DFT results

formula; symmetry; functional; result
KAcTe2; Fm-3m; r²SCANh; unit cell volume (Z = 4) 550.4 Å³
yttrium platinum arsenide YPtAs; #194; r2SCAN; "unit cell volume (12 atoms) 242.3 Å³; volume per atom 20.19 Å³"
SnTi4C3Ge2; #156; PET-MAD-S 1.6 (machine-learned potential); "cell volume V 168.2 Å³; number of formula units Z 1; volume per atom 16.82 Å³"
Cu3ZnAl2; P4/mmm; MACE-MPA-0 (machine-learned potential); "unit cell volume 78.57 Å³; number of atoms in the cell 6"
indium gallium oxide InGaO3; #161; MACE-MPA-0+D3(BJ) (machine-learned potential); "unit cell volume (hexagonal axes) 336.4 Å³; number of atoms in the cell 30"
barium cerium platinum oxide Ba2CePtO6; #225; r2SCAN; "unit-cell volume 600.8 Å³; number of formula units Z 4"
indium aluminum gallium antimonide In2AlGaSb4; #160; PET-OMat-S (machine-learned potential); "cell volume (hexagonal axes) 798.8 Å³; number of formula units Z 3"
orthorhombic PtSi; #62; SevenNet-l3i5 (machine-learned potential); "unit cell volume 123.1 Å³; number of atoms in the cell 8"
Zr2GeAs3; P-4m2; r²SCAN+rVV10; "conventional cell volume (Z = 1) 113.2 Å³; volume per atom 18.87 Å³"
uzonite (As4S5); -; PET-OMat-S+D3(BJ) (machine-learned potential); "cell volume 438.4 Å³; number of atoms in the cell 18"
SbSCl; #62; HSE06+D3; "unit cell volume 287.3 Å³; number of atoms in the cell 12"
Ta18AgGe11; C2; r2SCAN; conventional cell volume (60 atoms) 994.2 Å³
In4SeS3; P1; PET-OMAD-S+D3(BJ) (machine-learned potential); "cell volume V 176.1 Å³; number of atoms in the cell 8"
CrGe2Se3; #71; PET-OMat-S (machine-learned potential); volume of the unit cell (12 atoms) 258.6 Å³
WMoSe3S; #164; HSE06+D3; "unit cell volume 219.7 Å³; number of atoms in the cell 12"
TlAl2CSb; P4mm; rev-vdW-DF2; "conventional cell volume 112.8 Å³; number of formula units Z 1"
indium aluminum sulfide InAlS2; #8; LDA; "cell volume 360.1 Å³; number of formula units Z 4; volume per atom 22.51 Å³"
vacancy-ordered double perovskite Cs2WCl6; -; PBEsol; "unit cell volume (Z = 4) 1040 Å³; volume per atom 28.90 Å³"
Cs5Bi2 intermetallic; #72; r2SCAN; cell volume V (28 atoms) 1583 Å³
In2SbSe5; #12; r²SCAN+rVV10; unit cell volume (Z = 4) 910.4 Å³
titanium gold gallium carbide Ti4AuGaC2; #187; MS2; unit cell volume (Z = 1) 108.9 Å³
GaGeSbS4; #119; MACE-MPA-0 (machine-learned potential); "volume of the conventional unit cell 299.6 Å³; number of atoms in the cell 14"
hafnium zirconium tantalum telluride HfZr2TaTe8; #12; rev-vdW-DF2; "volume of the unit cell (Z = 2) 691.8 Å³; volume per atom 28.82 Å³"
scandium germanide Sc3Ge7; #65; PBEsol; "conventional cell volume 351.8 Å³; number of formula units Z 2"